Interstitial H in AlWO4 (C2/m) was studied in r2SCAN with HSE06 band edges (remark: further charges may be stable), where its 0–0 transition energy for hole capture starting from charge state 0 equals 1.59 eV, its relaxation energy E_rel (hole capture, initial charge 0) equals 0.71 eV, its mean phonon energy of the q → q + 1 hole-capture transition with q = 0 equals 87 meV, its lower bound on the HR factor for hole capture at charge 0 equals 8.2, its classical NMP hole-capture barrier (initial charge state 0) equals 0.27 eV and its emission peak energy for radiative hole capture in charge state 0 equals 0.87 eV.

Within r2SCAN with HSE06 band edges, a missing Ta atom in LaTa3O9 (C2/m) (site 4i at 0.42 0 0.26) (remark: further charges may be stable) is found to have a 0–0 transition energy for hole capture starting from charge state -2 of 2.15 eV, a relaxation energy E_rel (hole capture, initial charge -2) of 1.30 eV and a classical NMP hole-capture barrier (initial charge state -2) of 0.14 eV.